First-principles data

With DFT-PBEsol, we obtain for Pb4Cd2S3Se3 (C2/m) a cell volume of 600.1 Å³ and a number of atoms in the cell of 24.
With revPBE+D3, we obtain for rhombohedral ScCl3 (R-3) a cell volume (hexagonal axes, 24 atoms) of 603.8 Å³.